First-principles data

triclinic Yb3AuO6 (P-1, triclinic) / r²SCAN / conduction-band effective mass: 40.00 m0